Crystal & Space group & Theory & Reflectivity (450 nm) [%] & Reflectivity (550 nm) [%] & Reflectivity (633 nm) [%] & Reflectivity (650 nm) [%] \\
\hline
Pu$_5$Os$_3$ & I4/mcm & r2SCAN & 56 & 58 & 59 & 60 \\
Ti$_2$CTe & R3m & r2SCAN & 42 & 45 & 46 & 47 \\
SrPd$_2$GaSn & P4/nmm & r2SCAN & 48 & 64 & 69 & 68 \\
CaCoRuAs$_2$ & I-4m2 & r2SCAN & 37 & 49 & 54 & 54 \\
Ca$_2$Ag$_2$Sn$_3$ & Cmcm & r2SCAN & 51 & 50 & 47 & 46 \\
MgZr4Zn5 & P4/mmm & r2SCAN & 56 & 55 & 56 & 56 \\
Mo$_{12}$Ga$_2$AlSi & Pmmm & r2SCAN & 57 & 59 & 59 & 59 \\
MgIrP & Pnma & r2SCAN & 39 & 39 & 46 & 48 \\